First-principles data

MgZrPt2Bi2 (I-42d) (at 300 K) was studied in r²SCAN, where its median free path (heat carriers) equals 72 nm, its median speed (heat carriers) equals 1.8 km/s and its median lifetime (heat carriers) equals 38 ps. CuHP2O6 (C2/c) was studied in r2SCAN+rVV10, where its electron mass within layers equals 0.74 m_e, its electron density of states mass equals 0.85 m_e, its effective density of conduction states at 300 K equals 2e+19 per cm³, its distance to the next conduction band equals 2.20 eV, its hole mass equals 8.3 m_e and its hole mass within layers equals 7.8 m_e. Al2MgN4Si (I-42m) was studied in r²SCAN, where its strongest Raman line equals 679 cm-1, its strongest Raman line percent of area equals 20 and its mean electronic permittivity equals 4.22. Within r²SCAN, L21 Au2InNd is found to have a mean Bader charge (Nd) of 1.63 e, a mean Bader charge (Au) of -1.00 e and a mean Bader charge (In) of 0.37 e.